Simulation summary

compound & space group & method & result \\
\hline
LaCoGe3 & I4mm & r²SCAN+D4 & unit cell volume 183.9 Å³; number of formula units Z 2; volume per atom 18.39 Å³ \\
LaScNi2Ga2 & P-3m1 & SOGGA & cell volume V (Z = 1) 105.9 Å³; volume per atom 17.64 Å³ \\
Gd2Ba3Se6 & I4/mmm, #139 & MACE-MPA-0 (machine-learned potential) & unit-cell volume (Z = 2) 780.6 Å³ \\
Pd4AuBi2 & C2/m & r²SCAN+rVV10 & unit cell volume 518.8 Å³; number of formula units Z 4; volume per atom 18.53 Å³ \\
hexagonal LiZnSb & P63mc & r2SCAN & unit cell volume (Z = 2) 121.3 Å³; volume per atom 20.22 Å³ \\
WMoCdBaO8 & I-4, #82 & BLYP & cell volume V (Z = 2) 378.7 Å³; volume per atom 15.78 Å³ \\
Zn3Cd2MgTe6 & P3m1, #156 & SevenNet-l3i5 (machine-learned potential) & cell volume V 393.0 Å³; number of atoms in the cell 12 \\
Mo2NbO6 & P42/mnm, #136 & PBEsol & cell volume V (Z = 2) 201.4 Å³; volume per atom 11.19 Å³ \\
NaSb3O4Br2 & Amm2, #38 & PBEsol & unit cell volume 353.9 Å³; number of formula units Z 2; volume per atom 17.69 Å³ \\
Cs2SnI6 & Fm-3m & LDA & unit cell volume 1395 Å³; number of atoms in the cell 36 \\
MoErC2 & Pnma, #62 & r2SCAN & unit cell volume (Z = 4) 203.2 Å³; volume per atom 12.70 Å³ \\
Bi4SeS5 & P21/m & PBE & cell volume V 540.2 Å³; number of atoms in the cell 20 \\